Simulation summary

orthorhombic NiY$_{2}$Sb (space group Pnma, no. 62) by r²SCAN → μ_0M_s 0.065 T, spin polarization at E$_{F}$ -33 %